{"formula": "cubic LiLuNiPb", "sg": "No. 216", "xc": "LDA", "hole eff. mass (directional harmonic avg.) [m_e]": 0.248}